DFT-HSE06 gives CuPN₂ (I-42d) a theoretical smallest direct gap of 3.793 eV. DFT-HSE06 gives Ga2Al3As3Sb2 (Imm2) (-1.5% biaxial strain in the (001) plane) a theoretical smallest direct gap of 1.437 eV, an energy relative to the unstrained cell of 3.913 meV/atom and a mean in-plane stress, positive in tension of -1.678 GPa.